We ran r2SCAN on Y5AgSi2 (space group I4/mcm) and found that its unit-cell volume (32 atoms) is 810.6 Å³ and its volume per atom is 25.33 Å³.
We ran PBE0 on orthorhombic CaMgSi (space group Pnma, #62) and found that its cell volume (12 atoms) is 273.4 Å³ and its volume per atom is 22.78 Å³.
When tetragonal SiSn2Zr5 (space group I4/mcm, #140) is calculated with r2SCAN, the cell volume (Z = 4) is 679.0 Å³.
When rhombohedral CMgTi2 (space group R3m, #160) is calculated with HSE12, the volume of the conventional unit cell (hexagonal axes) is 182.3 Å³ and the number of atoms in the cell is 12.